Task: estimate the PBEsol+DMFT at 600 K with a fixed double counting, paramagnetic result for TlNiCoSe₂ in I-4m2, tetragonal (double counting: fixed, kelvin: 600).
Answer: calculated paramagnetic-phase band gap from dynamical mean-field theory 0.0 eV, DMFT quasiparticle mass enhancement m*/mb 2.2, electronic specific heat coefficient γ per formula unit from dynamical mean-field theory 30.6 mJ/(mol K²), max. long-lived local moment mz (DMFT, PM phase) 1.1 μ_B and highest DMFT-calculated instantaneous local moment along the quantization axis 1.73 μ_B

Task: estimate the DFT (PBE) result for Dy4Au9In3 in Pm-3m (no spin).
Answer: density ρ 13.60 g/cc and density of states at the Fermi energy 0.44 per eV per atom

Task: estimate the r2SCAN meta-GGA result for Na2GaBO4 in I-4.
Answer: density ρ 3.74 g/cc, decomposition energy ΔEd (compound minus competing phases) 48 meV atom⁻¹ and cohesive energy (E_coh) 5.02 eV/atom

Task: estimate the DFT (PBEsol) result for Cs₆CdC₄₈ in Cmmm, orthorhombic (wavelength: 633, thickness: 10).
Answer: ΔR between polarizations at 633 nm 64 points and a* − b* 39

Q: What does PET-MAD-S 1.6 (machine-learned potential) give for zinc-blende GaAs in F-43m (+2.25% shear strain between [110] and [001])?
A: The energy difference ΔE with respect to the unstrained lattice is 1.809 meV atom⁻¹ and the shear stress σs is 1.145 GPa.

Task: estimate the RPBE result for the (111) facet of Ag (300 °C, 100 Pa).
Answer: E_exch with layer 2 (minimum) 0.00 eV, O + H barrier height 0.70 eV and E_act for OH + H 0.68 eV

Task: estimate the r2SCAN+U fit to orders, Monte Carlo result for KPdCrF6 in P-31c.
Answer: Curie temperature TC by total-energy mapping 12 K

Task: estimate the HSE06 hybrid DFT result for CsMg₂AuBi₂ in I4/mmm, tetragonal.
Answer: calculated minimum direct band gap 0.97 eV

Task: estimate the r2SCAN meta-GGA result for ordered Zr₀.₅Ti₀.₅Co in Fm-3m, cubic.
Answer: net magnetic moment μ 0.47 μB/atom

Task: estimate the DFT (PBE) result for LaCuS2 in P21/c.
Answer: density ρ 5.28 g/cc, decomposition energy ΔEd (compound minus competing phases) -31 meV atom⁻¹ and cohesive energy (E_coh) 4.94 eV/atom
Experimentally, it has a density of 5.29 g/cm³ (monoclinic, single crystal, directly measured density).

Q: What does SevenNet-0+D3(BJ) (machine-learned potential) give for TiSiO4 in P2?
A: The polycrystalline shear modulus in the Voigt-Reuss-Hill approximation is 18.36 GPa, the Young's modulus (Voigt–Reuss–Hill average) is 39.72 GPa, the VRH Poisson's ratio is 0.082, the speed of sound (longitudinal, polycrystalline) is 4.055 km/s, the transverse elastic wave velocity in the polycrystal is 2.737 km/s and the θD^el is 354.4 K.

Task: estimate the DFT (PBEsol) result for CoSn2 in I4/mcm (+3% biaxial strain in the (001) plane, other dimensions held).
Answer: average nearest-neighbour interatomic distance 2.742 Å, shortest bond length from Co to its first coordination sphere 2.700 Å and longest Co–neighbour distance in the first coordination sphere 2.762 Å